{"formula": "Al4TeSe3At4", "sg": "No. 1", "xc": "r2SCAN+D3(BJ)", "cell volume (12 atoms) [Å³]": 421.1, "volume per atom [Å³]": 35.09}
{"formula": "PdPtRu2Te8", "sg": "No. 2", "xc": "r2SCAN+rVV10", "cell volume (12 atoms) [Å³]": 277.4, "volume per atom [Å³]": 23.12}
{"formula": "trigonal Te", "sg": "P3221", "xc": "SevenNet-0 (machine-learned potential)", "remark": "doubtful: it relaxed to a cell whose proportions differ from the given one's by over 8%", "conventional cell volume (3 atoms) [Å³]": 98.20}
{"formula": "CrFeB2", "sg": "No. 26", "xc": "RPBE", "remark": "doubtful", "unit cell volume [Å³]": 67.52, "number of formula units Z": 2}
{"formula": "ordered AuBr0.25Cl0.75", "sg": "No. 38", "xc": "PBEsol", "volume of the conventional unit cell (16 atoms) [Å³]": 439.7}
{"formula": "titanium monosulfide (TiS)", "sg": "No. 187", "xc": "LDA", "unit-cell volume [Å³]": 27.96, "number of atoms in the cell": 2, "volume per atom [Å³]": 13.98}
{"formula": "ZnAlON", "sg": "No. 26", "xc": "HSE06", "volume of the conventional unit cell (8 atoms) [Å³]": 88.48, "volume per atom [Å³]": 11.06}
{"formula": "B1 cesium hydride", "xc": "PBE", "unit cell volume (8 atoms) [Å³]": 265.7, "volume per atom [Å³]": 33.22}
{"formula": "antiperovskite Sr3GeO", "sg": "No. 62", "xc": "r2SCAN", "unit cell volume (20 atoms) [Å³]": 515.8}
{"formula": "In7GaAsSb7", "sg": "No. 8", "xc": "PET-OMat-S (machine-learned potential)", "volume of the conventional unit cell [Å³]": 1112, "number of formula units Z": 2}
{"formula": "Sc4TiMnNi6", "sg": "No. 164", "xc": "PET-OMat-S (machine-learned potential)", "unit cell volume [Å³]": 174.8, "number of atoms in the cell": 12, "volume per atom [Å³]": 14.57}
{"formula": "ZrPdSn", "sg": "P63mc", "xc": "PBEsol", "cell volume (Z = 2) [Å³]": 117.9, "volume per atom [Å³]": 19.65}